According to PBE+U, rock-salt SmTe (space group Fm-3m) (4f electrons in the valence) has a bulk modulus of 33 GPa. When it is measured, the bulk modulus is 40 GPa (298 K).
According to r²SCAN+rVV10, a CuAlTe₂(110)/CuGaTe₂(110) heterostructure, fit 3 (remark: this method missed its lab check) has a valence offset (film less substrate) of -0.22 eV and a conduction offset (film less substrate) of 0.73 eV.
According to PBEsol+DMFT at 600 K with a fixed double counting, Mn₂Ir₄GaGe (space group R3̄m) (double counting: fixed, bands: pbesol, kelvin: 600) has a magnetic ions' share of the states at the poorer edge of the gap by DMFT, taken as 0 if there is no gap or a wide band sets it of 0.00 % and a mean lasting moment of the Mn atoms by DMFT of 3.80 μB.
At the LDA+SOC level, tin disulfide (space group Fd3̄m) (-2.4% uniaxial strain along [001]) shows a computed band gap of 1.0 eV. Experimentally, unstrained SnS2 (P-3m1) has a band gap of 2.2 eV (298 K, direct).
According to r²SCAN+U, Cu₂CoO₄ (space group C2/m) has a density of 5.90 g/cm³ and an energy above competing phases of 122 meV/atom.
At the r2SCAN level, L12 LuPt3 (space group Pm-3m) shows a reflectance (450 nm) of 65 %, a reflectance (550 nm) of 56 %, a reflectance (633 nm) of 46 % and a reflectance (650 nm) of 46 %.
According to r²SCAN+U shifted to the HSE06 gap, Ra2BiFeO6 (space group Fm-3m) has a direct absorption at 589 nm of 7.7 per μm and an efficiency of an ideal solar cell 0.5 μm thick by direct absorption of 15.3 %.
At the r²SCAN+rVV10 level, the (112̄0) SrSnF₆ surface (space group R3̄) (against: CdTe) shows a surface semilocal ionisation energy of 10.25 eV and a surface semilocal electron affinity of 4.40 eV.
At the r2SCAN level, the (112) surface of Cu4TiTe4 (space group I-42m) (ending in Cu over 2 Cu, Cu and 4 Te, from the bulk band edges) shows a surface electron affinity of 4.1 eV.
According to HSE06, Ba₃In₂O₅F₂ (space group I4/mmm) has a computed least direct gap of 4.29 eV and a computed band gap with spin-orbit coupling of 3.22 eV.
According to r2SCAN, La3AlGe2 (space group Pnma) has a Neel temperature of 99 K, a mean field temperature of 229 K, a Curie Weiss temperature of 205 K and a magnon bandwidth of 357 meV.
At the r²SCAN + SOC level, valence-band holes in CaB₂C₂ (space group I4/mcm) (remark: The undoped crystal's own electrons and holes change the coefficient by 10 μV/K or more up to 10¹⁸ per cm³ at 600 K and up to 10¹⁹ at 900 K, and the second set's often at heavier doping and lower temperature too. Those values hang on the gap, and on giving electrons and holes the same relaxation time. r2SCAN usually makes a gap too narrow. HSE06 gives these bands a gap of 0.98 eV) shows a highest power factor over relaxation time (with a coefficient of at least 100 microvolt per K, 300 K) of 20 ×10¹⁰ W/(m K² s).